Computed values

Task: estimate the r2SCAN+rVV10 result for AgInSnTe$_4$ (silver indium tin telluride) (I$\bar{4}$).
Answer: gravimetric heat capacity at constant volume (298 K) 0.200 kJ/(kg K)

Task: estimate the r2SCAN+rVV10 result for Tl2LaHoS4 (P2/m).
Answer: E$_{form}$ -1.7 eV per atom

Q: What does TM give for Heusler NbCo$_2$Al?
A: The calculated band gap E$_g$ is 0.0 eV.

Q: What does r2SCAN meta-GGA give for Sr2Ir3ZnGe4 (P-4m2)?
A: The spectral width of the indefinite-permittivity range is 0.00 eV and the average interband ε₂ between 800 and 2500 nm is 44.

Q: What does HSE06 hybrid DFT give for Na$_6$MnCl$_8$ (sodium manganese chloride) (Fm$\bar{3}$m)?
A: The largest sphere-integrated Mn moment magnitude is 4.53 μ_B.

Q: What does r2SCAN+rVV10 give for Pm-3m CuAu3(110) on Pmc21 AlInN2(100) [wurtzite (11-20)]?
A: The d$_{min}$ (film–substrate) is 1.91 Å and the interface dipole potential is 0.43 eV.

Q: What does r2SCAN+rVV10 with HSE06 band edges give for the TaC(100)/1L-ZrS$_3$ junction (remark: this method failed a lab check: a barrier's change between two contacts, against spectra)?
A: The E$_c$ − E$_F$ at the interface is -0.003 eV and the E$_F$ − E$_v$ at the interface is 2.027 eV.

Q: What does r2SCAN meta-GGA give for Sr8Cr3N8 (C2/m)?
A: The shear modulus is 34.9 GPa, the Young's modulus is 88.3 GPa, the Poisson's coefficient ν is 0.27, the density is 4.39 g/cm³, the inverse volume compressibility is 61.6 GPa and the universal elastic anisotropy index is 0.15.

Task: estimate the r2SCAN meta-GGA result for the (100) face of Ca-Rh-Zn-Ga compound Ca$_2$Rh$_4$ZnGa$_3$ (P$\bar{4}$m2) (CaRh$_2$ZnGa termination above CaRh$_2$Ga$_2$).
Answer: work function 4.0 eV

Q: What does r2SCAN meta-GGA give for AgCd (Pm-3m)?
A: The electronic density of states at the Fermi level N(E$_F$) is 0.25 per eV per atom.

Q: What does DFT (PBEsol) give for the Y-Rh compound Y$_2$Rh (R$\bar{3}$m) (on the lattice of La2Rh)?
A: The mean density of states in a window of roughly ±0.2 eV centred on E$_F$ is 0.872 states/eV per atom and the avg. Fermi velocity v$_F$ is 3.358 10⁵ m/s.

Q: What does r2SCAN meta-GGA give for CaCrNiP$_2$ (calcium chromium nickel phosphide) (I$\bar{4}$m2)?
A: The site-averaged Cr spin moment (incl. induced contributions) is 1.96 μ_B.

Q: What does r2SCAN meta-GGA give for MgMn6GaGe5 (Cm)?
A: The calculated band gap E$_g$ is 0.0 eV.

Task: estimate the r2SCAN+SOC result for the Zr-Ti-Zn compound ZrTiZn (P4/mmm).
Answer: mean density of states in a window of roughly ±0.2 eV centred on E$_F$ 0.949 states/eV per atom

Q: What does r2SCAN meta-GGA give for the Sr-Mg-In compound SrMg$_3$In (P2$_1$/m)?
A: The cell volume per atom is 29 Å³ per atom.

Q: What does r2SCAN meta-GGA give for the Ti-Cr-Rh compound TiCrRh$_6$ (P4/mmm)?
A: The shear modulus is 142 GPa, the Young's modulus is 356 GPa, the Poisson's coefficient ν is 0.26, the density is 10.8 g/cm³, the inverse volume compressibility is 244 GPa and the universal elastic anisotropy index is 0.44.

Task: estimate the r2SCAN meta-GGA result for LaRh$_6$Si$_4$ (lanthanum rhodium silicide) (P$\bar{6}$m2).
Answer: E$_{form}$ -1.0 eV per atom

Q: What does HSE06 hybrid DFT give for ZrGeTe$_3$Se (Cmc2$_1$)?
A: The calculated band gap E$_g$ is 0.9 eV.

Q: What does r2SCAN meta-GGA give for Y3MnAlS7 (P63) (calculated at 600 K)?
A: The κ$_L$ along a is 0.94 W/mK, the lattice thermal conductivity along the b axis is 0.94 W/mK and the lattice thermal conductivity along the c axis is 1.3 W/mK.

Task: estimate the DFT (PBEsol) result for the Sr-Pt-In compound SrPt$_4$In (F$\bar{4}$3m).
Answer: polarization-averaged intraband plasma energy 3.686 eV, direction-averaged ρλ 20.72 10⁻¹⁶ Ω m², Hill-averaged Poisson ratio 0.339, speed of sound (longitudinal, polycrystalline) 3.965 km s⁻¹, transverse sound velocity v$_t$ of the polycrystalline aggregate 1.957 km s⁻¹ and θ$_D$ from elastic constants 247.3 K

Q: What does r2SCAN meta-GGA give for the Ti-Ir-Ga compound TiIr$_6$Ga$_5$ (Immm)?
A: The titanium 3d density of states at the Fermi energy per eV per titanium atom is 0.40, the iridium 5d density of states at the Fermi energy per eV per iridium atom is 0.31, the gallium 4s density of states at the Fermi energy per eV per gallium atom is 0.030 and the gallium 4p density of states at the Fermi energy per eV per gallium atom is 0.10.

Q: What does r2SCAN meta-GGA give for Y2IrO6 (P21/c) (at 300 K)?
A: The third-order force as a percentage of the second-order force for classical thermal displacements is 16, the Γ$_{4ph}$ as a percentage of Γ$_{total}$ for heat-carrying phonons is 6 and the percentage contribution of tunneling to thermal conductivity is 9.

Task: estimate the r2SCAN meta-GGA result for a dilute Nb solute in Ce2PtIn8 (P4/mmm) (remark: it replaces Pt).
Answer: solution energy at the solubility limit 0.91 eV, ΔV on adding the solute 13.5 Å³ per solute atom and impurity moment μ$_{imp}$ 0.3 μ_B

Task: estimate the r2SCAN+rVV10 result for C$_{16}$H$_{13}$N$_3$O$_4$S$_2$ (P$\bar{1}$).
Answer: mean Bader charge on carbon atoms 0.14 e, mean Bader charge on hydrogen atoms 0.08 e, mean Bader charge on oxygen atoms -1.36 e, mean Bader charge on nitrogen atoms -1.34 e and mean Bader charge on sulfur atoms 3.13 e